First-principles data

According to r²SCAN+rVV10, orthorhombic CuO$_3$RbTi [Cmcm] has a volume of 17 Å³/atom.
At the r²SCAN+U level, triclinic Co$_3$O$_{14}$P$_4$ [P-1] shows a bulk over shear modulus of 1.22, a longitudinal sound speed of 4.67 km/s, a transverse sound speed of 2.92 km/s, a mean sound speed of 3.22 km/s, a Debye temperature of 413 K and a minimum lattice thermal conductivity of 1.1 W/(m K).